At the r²SCAN+rVV10 level, monoclinic Rb3BiPu2Se6 (space group C2/m) shows a rubidium 4p occupation number per atom of 6.0, an occupied Rb 4p band center relative to the valence band maximum of -11.34 eV, a bismuth 6s occupation number per atom of 2.0, an occupied Bi 6s band center relative to the valence band maximum of -10.48 eV, a bismuth 6p occupation number per atom of 2.2 and a plutonium 6d occupation number per atom of 2.0.
According to DFT (r2SCAN), monoclinic Pt3Ga5Si (space group C2/c) has a platinum 5d occupation number per atom of 8.9, a normalized first moment of the occupied Pt 5d projected density of states about EF of -4.25 eV, a gallium 4s occupation number per atom of 1.1, a normalized first moment of the occupied Ga 4s projected density of states about EF of -6.98 eV, a gallium 4p occupation number per atom of 2.0 and a normalized first moment of the occupied Ga 4p projected density of states about EF of -4.17 eV.